Computed values

compound & space group & system & theory & result & experimental value \\
\hline
Ag1 Gd3 O6 & P-1 & - & r2SCAN shifted to the HSE06 gap & calculated onset above band gap 0.29 eV; onset of direct absorption at 10 per μm 2.93 eV; direct absorption at 589 nm 0.00 per μm; efficiency of an ideal solar cell 0.5 μm thick by direct absorption 9.2 % & - \\
Al1 N2 Zr3 & P63/mmc & - & DFT-r2SCAN & density 6.11 g/cm³; energy above competing phases 46 meV/atom; cohesive energy 6.48 eV/atom; states at Fermi level 0.39 per eV per atom & - \\
Rb2(NH3)2C2 & C2/m & - & DFT-r2SCAN & elastic constant (C11) 19.4 GPa; elastic constant (C12) 20.2 GPa; elastic constant (C13) 12.0 GPa; elastic constant (C22) 36.0 GPa; elastic constant (C23) 13.8 GPa; elastic constant (C33) 40.2 GPa & - \\
Ga1 La4 P1 S2 & P2/m & - & DFT-PBEsol & bulk modulus 73 GPa & - \\
O6 Si1 Sr1 Te1 & P312 & - & DFT-r2SCAN & energy above hull 9 meV/atom; cohesive energy 5.17 eV/atom; density 4.88 g/cm³; formation energy with spin-orbit coupling -2.298 eV/atom & - \\
At6 Cs2 Li1 Pu1 & Fm-3m & - & r2SCAN+rVV10 & nearest neighbours (Li–At) 3.00 Å; nearest neighbours (Pu–At) 3.15 Å; nearest neighbours (Cs–At) 4.35 Å & - \\
I4 Li1 Sc1 & P2/m & - & r2SCAN+D3(BJ) & volume 34.4 Å³/atom & - \\
Hf2ON2 & P1 & - & DFT-HSE06 & calculated band gap 3.10 eV & - \\
Fe1 S1 & C2/c & - & DFT-r2SCAN & formation energy -0.47 eV/atom & Fe1 S1 (α, iron-rich pyrrhotite): formation enthalpy = -100 kJ/mol, or -0.5182 eV/atom \\
F1 K3 Te1 & Pm-3m & - & r2SCAN+rVV10 shifted to the HSE06 gap & refractive index at long wavelengths 1.89; electronic permittivity 3.59; refractive index at 589 nm 1.98; Abbe number 14; onset of direct absorption at 1 per μm 3.50 eV; calculated onset above band gap 0.02 eV & - \\
ordered Sr0.5Ca0.5Si2 & P-3m1 & - & DFT-r2SCAN & absorption of a small sphere in water (400 to 700 nm) 9.3 μm²/μm³; absorption of a small sphere in water (700 to 1350 nm) 3.0 μm²/μm³ & - \\
Co5 Pt1 & P4/mmm & - & DFT-r2SCAN & unscreened plasma energy of free electrons 6.83 eV; least unscreened plasma energy over polarisations 6.05 eV; plasmonic quality −ε1/ε2 at 633 nm 0.41; sunlight absorbed by an opaque piece 29 %; daylight through a 10 nm film 19 %; width of hyperbolic range 0.00 eV & - \\
Mg3NiO4 & Pm-3m & gap: G0W0, wavelength: 248, thickness: 500 & an independent-particle absorption spectrum (r2SCAN, shifted to G0W0's gap) & calculated height of the onset of absorption above the band gap 0.29 eV; refractive index at 248 nm 3.07; birefringence at 248 nm 0.000 & - \\
S5 Si1 Y6 & C2/m & - & DFT-r2SCAN & wavelength (dip in reflectance) 600 nm; reflectance (dip in reflectance) 14 % & - \\
As1 Cu1 Sr1 & P63/mmc & lanthanum atom occupying a strontium lattice site, under the most favorable growth conditions for the defect & r2SCAN with HSE06 band edges & formation energy with Fermi level at valence band top (charge +1) 0.53 eV & - \\
Ni1 Sc3 Si2 & Pnma & - & DFT-r2SCAN & states at the Fermi level 0.52 per eV per atom & - \\
Cr1 Mg1 O4 & Cmcm & (011) face & the study of adsorption in HSE06 (starting from r2SCAN's structures) & adsorption energy of H by HSE06 -1.01 eV & - \\
Br1 I1 N2 Sr4 & R-3m & - & r2SCAN+rVV10 shifted to the HSE06 gap & refractive index at 589 nm (across c) 2.27; refractive index at 589 nm (along c) 2.32 & - \\
Ag1 Cl6 Ir1 Tl2 & P-3m1 & fixed Cs2AgIrCl6 cell & PET-OMat-S (machine-learned potential) & lowest optical phonon at the zone centre (negative if imaginary) -32.53 cm⁻¹ & - \\
Co6 Te1 Y12 & Im-3 & - & DFT-r2SCAN & shear modulus 27 GPa; Young's modulus 68 GPa & - \\
Bi1 Nb1 O4 & C2/c & - & DFT-r2SCAN & energy above hull 138 meV/atom; cohesive energy 5.51 eV/atom; density 6.53 g/cm³; formation energy with spin-orbit coupling -2.078 eV/atom & Bi1 Nb1 O4 (phase not stated): density = 7.297 g/cm³ (from XRD lattice parameters) \\
Mn2 Nb1 O12 V3 & P1 & - & r2SCAN+U & elastic constant (C11) 165 GPa; elastic constant (C12) 55.3 GPa; elastic constant (C13) 91.7 GPa; elastic constant (C22) 122 GPa; elastic constant (C23) 72.4 GPa; elastic constant (C33) 233 GPa & - \\
RbBrF6 & R-3m & +3% biaxial strain in the (10-10) plane & TM & mean in-plane stress, positive in tension 1.272 GPa & - \\
Be3 O4 Sr1 & P-62c & - & DFT-r2SCAN & largest Pockels coefficient 0.25 pm/V; largest n3r 1.27 pm/V; largest n3r over the permittivity along the field 0.16 pm/V & - \\